DFT results

## La2CeAlBr3 (P4/mmm)
r2SCAN+rVV10 results
unit-cell volume (Z = 1): 230.0 Å³

## Al2Cu (C2/m)
DFT-PBE results
unit-cell volume (Z = 4): 175.8 Å³
volume per atom: 14.65 Å³

## rock-salt SnS
DFT-PBEsol results
unit-cell volume (8 atoms): 188.7 Å³

## ZrMo2SiC4 (P3m1)
hybrid DFT (HSE06) results
unit-cell volume: 101.6 Å³
number of formula units Z: 1

## C5H5ClIAs (P21/m)
r2SCAN+D3(BJ)-ATM results
unit-cell volume: 438.6 Å³
number of formula units Z: 2

## Ni7Ga2Ge2 (P-6m2)
DFT (r2SCAN) results
unit-cell volume (Z = 1): 133.0 Å³

## CaAgSn2 (Cmcm)
DFT (r2SCAN) results
unit-cell volume: 423.8 Å³
number of formula units Z: 4

## CdZnSeTe (R3m)
PBEsol0 results
unit-cell volume (hexagonal axes): 333.2 Å³
number of atoms in the cell: 12

## KLuAlTaO6 (P4mm)
MACE-MPA-0 (machine-learned potential) results
unit-cell volume: 118.4 Å³
number of formula units Z: 1
volume per atom: 11.84 Å³

## La2SbTe3 (P4/nmm)
r2SCAN+rVV10 results
unit-cell volume: 377.4 Å³
number of atoms in the cell: 12

## Fe3GaSi2 (P6/mmm)
DFT (r2SCAN) results
unit-cell volume: 80.94 Å³
number of formula units Z: 1

## La2NiPtBi2 (P-4m2)
MACE-MPA-0 (machine-learned potential) results
unit-cell volume: 160.0 Å³
number of atoms in the cell: 6